Simulation summary

| Compound | Symmetry | Theory | Remark | Result |
|---|---|---|---|---|
| HfYB4 | Pmmm | LDA | - | min. optical phonon freq. at Γ (imag. as negative) 185.8 cm-1 |
| intermetallic CaAg8In4 | I4/mmm, tetragonal | r2SCAN | - | ε_2 at 3 eV excluding the intraband (Drude) term 7.3; ε_2 at 5 eV excluding the intraband (Drude) term 3.6 |
| Sr2TmRuO6 | P21/c | r2SCAN | - | maximum altermagnetic splitting ΔE_max 0.09 eV; avg. altermagnetic splitting ΔE_avg 0.012 eV; stabilization energy of the best altermagnetic state over the best non-altermagnetic state 0.3 meV per magnetic atom |
| Ga2Al3P3Bi2 | Imm2, orthorhombic | rSCAN | doubtful: it includes the strain energy of another functional's geometry | E_form -0.3 eV per atom |